body-centered cubic silver phosphate, (1 1 0) face by r²SCAN (remark: the crystal distorts in a learned potential) => surface semilocal electron affinity 4.94 eV, surface semilocal ionisation energy 5.54 eV
rhombohedral Hf2Ru3Sb2 in R3m, (11-20) face by r2SCAN+rVV10 (remark: a learned potential puts a cut that couldn't be used 0.26 J/m² lower) => surface semilocal electron affinity 3.22 eV, surface semilocal ionisation energy 3.95 eV
trigonal CaAs2O6 in P-31m, (10-11) face by r²SCAN => surface semilocal electron affinity 3.65 eV, surface semilocal ionisation energy 8.27 eV